Calculated properties

| Formula | Symmetry | Case | Functional | Remark | Result |
|---|---|---|---|---|---|
| intermetallic CaMg7Ag5 | Imm2, #44 | - | r2SCAN | - | number of electrons in occupied 4d states per Ag atom 9.9; mean energy of the filled silver 4d states measured from the Fermi level -5.21 eV |
| PtGeO4 | C2/m | - | r2SCAN+rVV10 | - | hole effective mass mh* at 14° from [001] 0.98 m_e; valence-band hole effective mass at an angle of 14° to the reciprocal axis a* 3.6 m_e; m*h,b 9.5 m_e |
| Si2N2O | Cmc21 | Cr migration by the interstitial mechanism, orthorhombic, charge +1, unpaired electrons: 5 | HSE06 | - | migration energy (Em) parallel to [0 0 1] 0.34 eV |
| SrGaGe | P3m1 | - | r2SCAN | - | interband contribution to ε2 at 3 eV 13; interband contribution to ε2 at 5 eV 7.1 |
| intermetallic BaPt2Ga2 | Fddd, #70 | - | r2SCAN | - | NN Pt–Ga separation 2.46 Å; NN Ba–Pt separation 3.30 Å |
| Au4Bi4O4Se3S | Imm2, #44 | - | BLYP | doubtful: it includes the strain energy of another functional's geometry | alloy formation enthalpy from the Cmme parent compounds AuBiOS and AuBiOSe 1.816 meV/atom |
| NiRh3Co4 | P4mm | -2.25% uniaxial strain along [110], other dimensions held | PBEsol | - | total magnetic moment per atom 0.89 Bohr magnetons per atom |
| MgPd2P | Pnma | - | r2SCAN | - | plasma frequency 2.44 eV; Fermi-surface rms average of vF 3.75 ×10⁵ m/s; ρλ 34.0 ×10⁻¹⁶ Ω m²; ħω_p,min 1.93 eV; maximum plasma energy ħω_p 2.81 eV; product of resistivity and electron mean free path along the most favourable axis 26.6 ×10⁻¹⁶ Ω m² |